Crystal & Space group & System & Functional & Work function [eV] \\
\hline
MnN & F-43m & (111) surface, ending in N over Mn & r2SCAN meta-GGA & 5.18 \\